Computed values

At the r²SCAN+rVV10 with HSE06 band edges level, a N atom occupying a Se lattice site in La3CuGeSe7 in P63, #173 (6c site (0.1, 0.58, 0.26)) shows a no. of unpaired e⁻ (charge +1) of 0.00, a no. of unpaired e⁻ (charge 0) of 1 and a no. of unpaired e⁻ (charge -1) of 0.00.
According to r²SCAN with HSE06 band edges, interstitial O in R-Nb2O5 (remark: further charges may be stable) has a no. of unpaired e⁻ (charge +3) of 1, a no. of unpaired e⁻ (charge 0) of 0.00 and a no. of unpaired e⁻ (charge -2) of 0.00.
At the r²SCAN+rVV10 with HSE06 band edges level, a Cl atom occupying an O lattice site in Au2O(SeO3)2 in Pba2, #32 (crystallographic site 2a located at 0, 0, 0.69) shows a no. of unpaired e⁻ (charge +1) of 0.00, a no. of unpaired e⁻ (charge 0) of 1 and a no. of unpaired e⁻ (charge -1) of 2.
At the r²SCAN+rVV10 with HSE06 band edges level, W on Nb's site in Rb2AgNbS4 in Fddd shows a no. of unpaired e⁻ (charge +1) of 0.00, a no. of unpaired e⁻ (charge 0) of 1 and a no. of unpaired e⁻ (charge -1) of 2.
At the r²SCAN+rVV10 with HSE06 band edges level, a H interstitial in WSeS in P-3m1, #164 shows a no. of unpaired e⁻ (charge +1) of 0.00, a no. of unpaired e⁻ (charge 0) of 1 and a no. of unpaired e⁻ (charge -1) of 0.00.
At the r²SCAN with HSE06 band edges level, O on N's site in MoN2 in P63/mmc shows a no. of unpaired e⁻ (charge +1) of 0.00, a no. of unpaired e⁻ (charge 0) of 1 and a no. of unpaired e⁻ (charge -1) of 0.00.
According to r²SCAN with HSE06 band edges, a Te vacancy in Cu2HfTe2S in C2/m, #12 (Wyckoff site 4i, x = 0.07, y = 0, z = 0.79) (remark: further charges may be stable) has a no. of unpaired e⁻ (charge +1) of 1 and a no. of unpaired e⁻ (charge 0) of 0.00.
According to r²SCAN+rVV10 with HSE06 band edges, O on As's site in Ge2SiAs3 in C2/m (site 4i at 0.34 0 0.33) has a no. of unpaired e⁻ (charge +1) of 0.00, a no. of unpaired e⁻ (charge 0) of 1 and a no. of unpaired e⁻ (charge -1) of 0.00.
At the r²SCAN with HSE06 band edges level, interstitial S in ordered Mg0.5Zn0.5S in P-4m2, #115 shows a no. of unpaired e⁻ (charge +1) of 1, a no. of unpaired e⁻ (charge 0) of 0.00 and a no. of unpaired e⁻ (charge -2) of 0.00.
At the r²SCAN with HSE06 band edges level, interstitial O in Y2Mo3O12 in Pba2, #32 shows a no. of unpaired e⁻ (charge +2) of 0.00, a no. of unpaired e⁻ (charge +1) of 1, a no. of unpaired e⁻ (charge 0) of 0.00 and a no. of unpaired e⁻ (charge -2) of 0.00.
According to r²SCAN+rVV10 with HSE06 band edges, a N atom occupying a Se lattice site in ordered CdTe0.25Se0.75 in P-43m, #215 (remark: further charges may be stable) has a no. of unpaired e⁻ (charge 0) of 1 and a no. of unpaired e⁻ (charge -1) of 0.00.
According to r²SCAN with HSE06 band edges, a Li atom occupying a Ca lattice site in Ca2NF in Fd-3m, #227 (remark: further charges may be stable) has a no. of unpaired e⁻ (charge 0) of 1 and a no. of unpaired e⁻ (charge -1) of 0.00.
At the r²SCAN with HSE06 band edges level, Ca vacancy in CaAl2O4 in P21/m shows a no. of unpaired e⁻ (charge -1) of 1 and a no. of unpaired e⁻ (charge -2) of 0.00.
At the r²SCAN with HSE06 band edges level, a Ca vacancy in Ca2ZrO4 in Pbam, #55 (remark: further charges may be stable) shows a no. of unpaired e⁻ (charge +2) of 0.00, a no. of unpaired e⁻ (charge -1) of 1 and a no. of unpaired e⁻ (charge -2) of 0.00.
According to r²SCAN with HSE06 band edges, interstitial Cs in CsSm(CO3)2 in C2/c, #15 (remark: further charges may be stable) has a no. of unpaired e⁻ (charge +1) of 0.00 and a no. of unpaired e⁻ (charge 0) of 1.
According to r²SCAN+rVV10 with HSE06 band edges, a N vacancy in C4H6N8S2 in P21/c, #14 (4e Wyckoff site, (x, y, z) = (0.07, 0.72, 0.49)) (remark: further charges may be stable) has a no. of unpaired e⁻ (charge 0) of 1.
According to r²SCAN with HSE06 band edges, Al on Nb's site in Ba2AlNbO6 in Fm-3m has a no. of unpaired e⁻ (charge -1) of 1 and a no. of unpaired e⁻ (charge -2) of 0.00.
According to r²SCAN with HSE06 band edges, a K atom occupying a Ba lattice site in BaGeSi3O9 in P-6c2, #188 (remark: further charges may be stable) has a no. of unpaired e⁻ (charge 0) of 1 and a no. of unpaired e⁻ (charge -1) of 0.00.
At the r²SCAN with HSE06 band edges level, an O vacancy in monoclinic Sc2O3 (Wyckoff site 4i, x = 0.03, y = 0, z = 0.66) (remark: further charges may be stable) shows a no. of unpaired e⁻ (charge +2) of 0.00, a no. of unpaired e⁻ (charge +1) of 1 and a no. of unpaired e⁻ (charge 0) of 0.00.
According to r²SCAN with HSE06 band edges, a N atom occupying an O lattice site in AgInW2O8 in P2/c, #13 (at (x, y, z) = (0.38, 0.12, 0.9), Wyckoff 4g) has a no. of unpaired e⁻ (charge +1) of 0.00, a no. of unpaired e⁻ (charge 0) of 1 and a no. of unpaired e⁻ (charge -1) of 0.00.
According to r²SCAN with HSE06 band edges, interstitial As in CaMg2As2 in P-3m1, #164 (remark: further charges may be stable) has a no. of unpaired e⁻ (charge +3) of 0.00, a no. of unpaired e⁻ (charge +2) of 1 and a no. of unpaired e⁻ (charge -1) of 0.00.
At the r²SCAN with HSE06 band edges level, O vacancy in SmOF in R-3m (remark: further charges may be stable) shows a no. of unpaired e⁻ (charge +2) of 0.00, a no. of unpaired e⁻ (charge +1) of 1, a no. of unpaired e⁻ (charge 0) of 0.00 and a no. of unpaired e⁻ (charge -1) of 1.
According to r²SCAN+rVV10 with HSE06 band edges, a P vacancy in Sr3AlP3 in Cmce, #64 (at (x, y, z) = (0.16, 0.2, 0.62), Wyckoff 16g) (remark: further charges may be stable) has a no. of unpaired e⁻ (charge +3) of 0.00, a no. of unpaired e⁻ (charge +2) of 1 and a no. of unpaired e⁻ (charge +1) of 0.00.
According to r²SCAN with HSE06 band edges, antisite Zn on the W sublattice in monoclinic ZnWO4 has a no. of unpaired e⁻ (charge +3) of 1, a no. of unpaired e⁻ (charge +1) of 1, a no. of unpaired e⁻ (charge -1) of 1 and a no. of unpaired e⁻ (charge -2) of 2.
At the r²SCAN with HSE06 band edges level, a vanadium atom occupying a Mg lattice site in chalcopyrite MgSiP2 in I-42d, #122 shows a no. of unpaired e⁻ (charge +1) of 2 and a no. of unpaired e⁻ (charge 0) of 3.
At the r²SCAN+rVV10 with HSE06 band edges level, a Cr atom occupying an In lattice site in ordered In0.75Al0.25As in P-43m, #215 shows a no. of unpaired e⁻ (charge +1) of 2, a no. of unpaired e⁻ (charge 0) of 3 and a no. of unpaired e⁻ (charge -1) of 4.
At the r²SCAN+rVV10 with HSE06 band edges level, a Ni atom occupying an In lattice site in ordered InAs0.75P0.25 in P-43m, #215 (remark: further charges may be stable) shows a no. of unpaired e⁻ (charge 0) of 3 and a no. of unpaired e⁻ (charge -1) of 2.
At the r²SCAN with HSE06 band edges level, interstitial F in AgSO3F in P21, #4 (remark: further charges may be stable) shows a no. of unpaired e⁻ (charge 0) of 1 and a no. of unpaired e⁻ (charge -1) of 0.00.
At the r²SCAN with HSE06 band edges level, a Na atom occupying a Ca lattice site in Li2CaGeO4 in I-42m, #121 (remark: further charges may be stable) shows a no. of unpaired e⁻ (charge 0) of 1 and a no. of unpaired e⁻ (charge -1) of 0.00.
According to r²SCAN+rVV10 with HSE06 band edges, antisite Te on the Hg sublattice in Hg2ZnTe3 in Cc, #9 (crystallographic site 4a located at 0, 0.08, 0) has a no. of unpaired e⁻ (charge +2) of 0.00, a no. of unpaired e⁻ (charge +1) of 1 and a no. of unpaired e⁻ (charge 0) of 0.00.
According to r²SCAN+rVV10 with HSE06 band edges, a P atom occupying a Si lattice site in Ag2ZnSiTe4 in I-4, #82 has a no. of unpaired e⁻ (charge +1) of 0.00, a no. of unpaired e⁻ (charge 0) of 1 and a no. of unpaired e⁻ (charge -1) of 0.00.
At the r²SCAN+rVV10 with HSE06 band edges level, Se vacancy in antifluorite Na2Se in Fm-3m (remark: further charges may be stable) shows a no. of unpaired e⁻ (charge +2) of 0.00, a no. of unpaired e⁻ (charge +1) of 1 and a no. of unpaired e⁻ (charge 0) of 0.00.